MgZn3O4 (Pmn21), Mg vacancy, in the growth that favours it most | r2SCAN with HSE06 band edges (remark: further charges may be stable) | formation energy with Fermi level in mid gap 3.70 eV
ordered Cd0.75Zn0.25Te (P-43m, no. 215), vacancy on the Zn sublattice, in the growth that favours it most | r2SCAN+rVV10 with HSE06 band edges (remark: further charges may be stable) | formation energy with Fermi level in mid gap 0.90 eV
ordered In0.875Ga0.125P (F-43m, no. 216), C dopant on a P site, site 16e at 0.88 0.88 0.88, in the growth that favours it most | r2SCAN+rVV10 with HSE06 band edges | formation energy with Fermi level in mid gap 2.24 eV
magnesium tin antimonide MgSnSb2 (I-42d, no. 122), Fe dopant on a Sn site, in the growth that favours it most | r2SCAN+rVV10 with HSE06 band edges | formation energy with Fermi level in mid gap 1.50 eV
La2OSeF2 (R-3m, no. 166), vacancy on the O sublattice, in the growth that favours it most | r2SCAN with HSE06 band edges (remark: further charges may be stable) | formation energy with Fermi level in mid gap 0.03 eV
Bi10O12(SeO4)3 (C2, no. 5), Mg dopant on a Bi site, site 4c at 0.24 0.5 0.82, in equilibrium with the phases into which the crystal would decompose | r2SCAN with HSE06 band edges (remark: further charges may be stable) | formation energy with Fermi level in mid gap 0.51 eV
cadmium pyroborate (P-1, no. 2), Be dopant on a B site, site 2i at 0.32 0.87 0.18, in the growth that favours it most | r2SCAN with HSE06 band edges | formation energy with Fermi level in mid gap 1.33 eV
barium zirconate (I4/mcm, no. 140), vacancy on the O sublattice, site 4a at 0 0 0.25, in the growth that favours it most | r2SCAN with HSE06 band edges (remark: further charges may be stable) | formation energy with Fermi level in mid gap -1.89 eV
calcium niobium oxide Ca4Nb2O9 (P21/c, no. 14), Li dopant on a Ca site, site 4e at 0.38 0.02 0.07, in the growth that favours it most | r2SCAN with HSE06 band edges | formation energy with Fermi level in mid gap 0.18 eV
magnesium cadmium oxide Mg5CdO6 (C2/m, no. 12), F dopant on an O site, site 8j at 0.24 0.18 0.24, in the growth that favours it most | r2SCAN with HSE06 band edges (remark: further charges may be stable) | formation energy with Fermi level in mid gap 0.50 eV
strontium zinc antimonide SrZn2Sb2 (P-3m1, no. 164), vacancy on the Sr sublattice, in the growth that favours it most | r2SCAN+rVV10 with HSE06 band edges | formation energy with Fermi level in mid gap 0.47 eV
rubidium strontium thorium sulfide Rb2SrThS4 (P2/m, no. 10), vacancy on the Sr sublattice, in the growth that favours it most | r2SCAN+rVV10 with HSE06 band edges (remark: further charges may be stable) | formation energy with Fermi level in mid gap 1.95 eV
NaGaO2 (Pna21), interstitial O, in the growth that favours it most | r2SCAN with HSE06 band edges | formation energy with Fermi level in mid gap 2.52 eV
La2MgGeO6 (R-3), Zr on La's site, in the growth that favours it most | r2SCAN with HSE06 band edges | formation energy with Fermi level in mid gap 1.65 eV
CaTiTeO6 (P312, no. 149), Li dopant on a Ca site, in the growth that favours it most | r2SCAN with HSE06 band edges | formation energy with Fermi level in mid gap 1.74 eV
O3-NaRhO2, Rh self-interstitial, in the growth that favours it most | r2SCAN with HSE06 band edges | formation energy with Fermi level in mid gap 6.53 eV
MgGa4O7 (C2/c), F on O's site, site 8f at 0.1 0.24 0.61, in the growth that favours it most | r2SCAN with HSE06 band edges | formation energy with Fermi level in mid gap -0.23 eV
HfTiO4 (I41/a), interstitial O, in the growth that favours it most | r2SCAN with HSE06 band edges | formation energy with Fermi level in mid gap 2.31 eV
Be2SnSiAs4 (I-4, no. 82), Be antisite on the Si site, in the growth that favours it most | r2SCAN with HSE06 band edges (remark: further charges may be stable) | formation energy with Fermi level in mid gap 0.23 eV
calcium ferrite-type MgAl2O4 (Pnma), F on O's site, site 4c at 0.09 0.25 0.57, in the growth that favours it most | r2SCAN with HSE06 band edges (remark: further charges may be stable) | formation energy with Fermi level in mid gap -0.07 eV
MgScGaO4 (Imma), Ga on Sc's site, in the growth that favours it most | r2SCAN with HSE06 band edges | formation energy with Fermi level in mid gap -0.10 eV
chalcopyrite BeSiAs2 (I-42d), P on Si's site, in the growth that favours it most | r2SCAN with HSE06 band edges | formation energy with Fermi level in mid gap 1.05 eV
BeSiAsP (Cc, no. 9), Si antisite on the Be site, in the growth that favours it most | r2SCAN with HSE06 band edges (remark: further charges may be stable) | formation energy with Fermi level in mid gap 1.10 eV
rubidium yttrium sulfide RbYS2 (R-3m, no. 166), vacancy on the Y sublattice, in the growth that favours it most | r2SCAN+rVV10 with HSE06 band edges (remark: further charges may be stable) | formation energy with Fermi level in mid gap 2.92 eV